[r²SCAN + spin-orbit coupling] RuGa2 (space group Fddd), holes (remark: The undoped crystal's own electrons and holes change the coefficient by 10 μV/K or more up to 10¹⁹ per cm³ at 600 K and up to 10¹⁹ at 900 K, and the second set's often at heavier doping and lower temperature too. Those values hang on the gap, and on giving electrons and holes the same relaxation time. HSE06 gives these bands a gap of 0.59 eV): Seebeck coefficient at 600 K (doping 1e+18 per cm³) = 188 μV/K, Seebeck coefficient at 600 K (doping 1e+19 per cm³) = 193 μV/K, Seebeck coefficient at 600 K (doping 1e+20 per cm³) = 100 μV/K
[r²SCAN + spin-orbit coupling] m-B₁₂C₂Mg, p-type carriers: Seebeck coefficient at 600 K (doping 1e+18 per cm³) = 686 μV/K, Seebeck coefficient at 600 K (doping 1e+19 per cm³) = 488 μV/K, Seebeck coefficient at 600 K (doping 1e+20 per cm³) = 294 μV/K, Seebeck coefficient at 600 K (doping 1e+21 per cm³) = 124 μV/K
[HSE06 + spin-orbit coupling] F₂HfO₆P₂ (space group P3̄m1, no. 164), n-type carriers: Seebeck coefficient at 600 K (doping 1e+18 per cm³) = -633 μV/K, Seebeck coefficient at 600 K (doping 1e+19 per cm³) = -435 μV/K, Seebeck coefficient at 600 K (doping 1e+20 per cm³) = -241 μV/K, Seebeck coefficient at 600 K (doping 1e+21 per cm³) = -66 μV/K
[r²SCAN + spin-orbit coupling] magnesium metasilicate post-perovskite, n-type carriers: Seebeck coefficient at 600 K (doping 1e+18 per cm³) = -466 μV/K, Seebeck coefficient at 600 K (doping 1e+19 per cm³) = -272 μV/K, Seebeck coefficient at 600 K (doping 1e+20 per cm³) = -106 μV/K
[HSE06 hybrid DFT] rhombohedral samarium oxyfluoride, p-type carriers: Seebeck coefficient at 600 K (doping 1e+18 per cm³) = 770 μV/K, Seebeck coefficient at 600 K (doping 1e+19 per cm³) = 572 μV/K, Seebeck coefficient at 600 K (doping 1e+20 per cm³) = 373 μV/K, Seebeck coefficient at 600 K (doping 1e+21 per cm³) = 176 μV/K
[HSE06 + spin-orbit coupling] Ge₃La₄ (space group I4̄3d, no. 220), p-type carriers: Seebeck coefficient at 600 K (doping 1e+18 per cm³) = 20 μV/K, Seebeck coefficient at 600 K (doping 1e+19 per cm³) = 32 μV/K, Seebeck coefficient at 600 K (doping 1e+20 per cm³) = 82 μV/K, Seebeck coefficient at 600 K (doping 1e+21 per cm³) = 42 μV/K
[HSE06 + spin-orbit coupling] wurtzite-kesterite copper zinc silicon sulfide, p-type carriers: Seebeck coefficient at 600 K (doping 1e+18 per cm³) = 699 μV/K, Seebeck coefficient at 600 K (doping 1e+19 per cm³) = 501 μV/K, Seebeck coefficient at 600 K (doping 1e+20 per cm³) = 307 μV/K, Seebeck coefficient at 600 K (doping 1e+21 per cm³) = 133 μV/K
[HSE06 + spin-orbit coupling] Bi₂BrO₄Y (space group P4/mmm, no. 123), p-type carriers: Seebeck coefficient at 600 K (doping 1e+18 per cm³) = 665 μV/K, Seebeck coefficient at 600 K (doping 1e+19 per cm³) = 467 μV/K, Seebeck coefficient at 600 K (doping 1e+20 per cm³) = 275 μV/K, Seebeck coefficient at 600 K (doping 1e+21 per cm³) = 123 μV/K
[r²SCAN + spin-orbit coupling] AlLiNa₂P₂ (space group Cmce, no. 64), n-type carriers: Seebeck coefficient at 600 K (doping 1e+18 per cm³) = -637 μV/K, Seebeck coefficient at 600 K (doping 1e+19 per cm³) = -439 μV/K, Seebeck coefficient at 600 K (doping 1e+20 per cm³) = -245 μV/K, Seebeck coefficient at 600 K (doping 1e+21 per cm³) = -82 μV/K
[HSE06 + spin-orbit coupling] F₈Ge₂Zr (space group C2/m, no. 12), p-type carriers: Seebeck coefficient at 600 K (doping 1e+18 per cm³) = 774 μV/K, Seebeck coefficient at 600 K (doping 1e+19 per cm³) = 576 μV/K, Seebeck coefficient at 600 K (doping 1e+20 per cm³) = 378 μV/K, Seebeck coefficient at 600 K (doping 1e+21 per cm³) = 183 μV/K
[r²SCAN + spin-orbit coupling] Ag₃CrFO₄ (space group P4̄3m, no. 215), p-type carriers (remark: The undoped crystal's own electrons and holes change the coefficient by 10 μV/K or more up to 10¹⁸ per cm³ at 900 K, and the second set's often at heavier doping and lower temperature too. Those values hang on the gap, and on giving electrons and holes the same relaxation time. r2SCAN usually makes a gap too narrow. HSE06 gives these bands a gap of 2.45 eV): Seebeck coefficient at 600 K (doping 1e+18 per cm³) = 730 μV/K, Seebeck coefficient at 600 K (doping 1e+19 per cm³) = 532 μV/K, Seebeck coefficient at 600 K (doping 1e+20 per cm³) = 335 μV/K, Seebeck coefficient at 600 K (doping 1e+21 per cm³) = 151 μV/K
[HSE06 + spin-orbit coupling] P₂Sr₄Te (space group Fd3̄m, no. 227), p-type carriers: Seebeck coefficient at 600 K (doping 1e+18 per cm³) = 760 μV/K, Seebeck coefficient at 600 K (doping 1e+19 per cm³) = 562 μV/K, Seebeck coefficient at 600 K (doping 1e+20 per cm³) = 363 μV/K, Seebeck coefficient at 600 K (doping 1e+21 per cm³) = 164 μV/K